First-principles data

- La2Pt3Zn5 in Ibam: r²SCAN states at the Fermi level per eV per atom of its element (La 5d) 0.73, states at the Fermi level per eV per atom of its element (La 4f) 0.095, states at the Fermi level per eV per atom of its element (Pt 5d) 0.16, states at the Fermi level per eV per atom of its element (Zn 3d) 0.008
- Y6SiSe3S2 in C2/m: r²SCAN volume 23.3 Å³ per atom
- Nb2CTeSe in P3m1: r2SCAN+rVV10 absorption of a small sphere in water (400 to 700 nm) 12 μm²/μm³, absorption of a small sphere in water (700 to 1350 nm) 4.4 μm²/μm³
- ScTaO$_4$(110) (P2/c)/MgTiO$_3$(10$\bar{1}$4) (R$\bar{3}$) junction: r2SCAN+rVV10 with HSE06 band edges valence offset (film less substrate) 0.789 eV, conduction offset (film less substrate) 1.32 eV
- LaO$_2$SeY in I4mm, No. 107: r²SCAN static dielectric constant 27.9
- K2Si2O5 in Cc, interstitial H, in the growth that favours it most: r2SCAN with HSE06 band edges formation energy with Fermi level at valence band top (charge +1) -2.26 eV, formation energy with Fermi level at valence band top (charge 0) 1.79 eV, formation energy with Fermi level at valence band top (charge -1) 6.54 eV
- MgCo2S4 in Fd-3m, at 600 K: r²SCAN lattice thermal conductivity 9.6 W/(m K), isotopically pure lattice thermal conductivity 9.7 W/(m K), lattice thermal conductivity in 100 nm grains 6.0 W/(m K), lattice thermal diffusivity 4.0 mm²/s, isochoric heat capacity 2.40 MJ/(m³ K), heat capacity weighted anharmonic linewidth percent of frequency 1.0
- MnTaTe4 in P-3m1: r2SCAN+rVV10 interband ε2 (0.5 eV) 54, interband ε2 (0.75 eV) 27, interband ε2 (1 eV) 15, interband ε2 (1.25 eV) 13, interband ε2 (1.5 eV) 12, interband ε2 (2 eV) 9.6
- BaP4Te2 in Pnma: r2SCAN+SOC valence spin splitting 0.00 meV, valence spin splitting coefficient α 0.00 eV Å, conduction spin splitting 0.00 meV, conduction spin splitting coefficient α 0.00 eV Å
- MgNb$_2$O$_8$V$_2$ in C2, No. 5: r2SCAN+U volume 12.8 Å³ per atom
- GePd$_5$Ti$_6$ in Cmmm, No. 65: r²SCAN electrons per atom (filled shells, Ge 4p) 3.2, band centre from the Fermi level (filled shells, Ge 4p) -3.62 eV
- BeCdSi2P4 in I-4: r2SCAN+SOC undoped Seebeck coefficient with scattering by density of states (900 K) -298 μV/K
- Fe$_4$LaSb$_{12}$ in Im$\bar{3}$, No. 204: RPBE isotropic shear modulus 54.4 GPa, isotropic Young's modulus 133 GPa, isotropic Poisson's ratio 0.223, elastic constant C11 178 GPa, elastic constant C12 31.3 GPa, elastic constant C13 31.3 GPa; vs experiment: shear modulus 57 GPa (skutterudite, 298 K, 99% dense), Young's modulus 141 GPa (skutterudite, 298 K, 99% dense), Poisson's ratio 0.23 (skutterudite, 298 K, 99% dense)
- Cs6InAs3 in P21/m: r2SCAN+rVV10 rms displacement along one axis at 298 K (Cs) 0.173 Å, rms displacement along one axis at 298 K (In) 0.126 Å, rms displacement along one axis at 298 K (As) 0.152 Å
- Cd2SiAs4 in Pnma, O on As's site, site 4c at 0.1 0.25 0.96, in the growth that favours it most: r2SCAN with HSE06 band edges formation energy with Fermi level at valence band top (charge +1) 2.46 eV, formation energy with Fermi level at valence band top (charge 0) 2.82 eV, formation energy with Fermi level at valence band top (charge -1) 2.86 eV
- Ga$_4$Y$_3$Zn$_4$ in Immm, No. 71, (001) surface plane, Ga termination above 2 Zn: r²SCAN tensile surface stress averaged over directions 1.2 N/m
- Cu5Ge2 in Cmcm: r²SCAN elastic constant (C44) 13.3 GPa, elastic constant (C55) 51.3 GPa, elastic constant (C66) 13.3 GPa
- CoCu$_3$Mg$_4$ in P4/mmm, No. 123: PBEsol+DMFT largest lasting moment of a d shell in the paramagnet 0.646 μB, largest instantaneous moment of a d shell 1.393 μB, mass enhancement of the quasiparticles 1.752
- AlCa$_2$Si$_2$ in P4/mbm, No. 127: r²SCAN plasma frequency 3.54 eV, rms Fermi velocity 5.02 ×10⁵ m/s, resistivity times mean free path 21.8 ×10⁻¹⁶ Ω m², lowest plasma frequency 3.13 eV, highest plasma frequency 3.73 eV, resistivity times mean free path along best axis 21.3 ×10⁻¹⁶ Ω m²
- Ba2NiTeO6 in R-3m: r2SCAN+U density 6.61 g/cm³
- Cd$_3$ClI$_2$P in Pm, No. 6: r2SCAN+rVV10 hole mass (along b) 0.20 m_e, hole mass (along c) 2.1 m_e, hole mass (normal to the bc plane) 5.4 m_e
- W2(PO4)3 in P21/c: r2SCAN+U volume 13.2 Å³ per atom
- Au$_6$GaGe$_2$ in C2/m, No. 12: r²SCAN unscreened plasma energy of free electrons 5.88 eV, least unscreened plasma energy over polarisations 5.00 eV, lowest plasmon 10.15 eV, plasmonic quality −ε1/ε2 at 633 nm 1.0, sunlight absorbed by an opaque piece 25 %, daylight through a 10 nm film 24 %
- Ba$_5$Pd$_6$ in Cmmm, No. 65: r²SCAN states at the Fermi level per eV per atom of its element (Ba 5d) 0.15, states at the Fermi level per eV per atom of its element (Pd 4d) 0.069